DFT results

We ran DFT-r2SCAN on rhombohedral NiGa12O19 (nickel gallium oxide) (R-3, no. 148) and found that its G-modulus is 83 GPa and its E is 218 GPa.
We ran r²SCAN+rVV10 on monoclinic C10H12Cl2N2Si (C2/c, no. 15) and found that its elastic constant C46 is 0.4 GPa.
When the (110) surface plane of monoclinic Eu3Al2P4 (europium aluminum phosphide) (C2/c, no. 15) (Eu-terminated, with P beneath) is calculated with DFT-r2SCAN, the sphere-integrated magnetic moment of the topmost europium atoms is 6.87 μB.
When wurtzite LaN is calculated with DFT-r2SCAN, the elastic constant C11 is 131 GPa, the elastic constant C12 is 101 GPa, the elastic constant C13 is 80.5 GPa, the elastic constant C33 is 81.2 GPa and the elastic constant C44 is 40.2 GPa.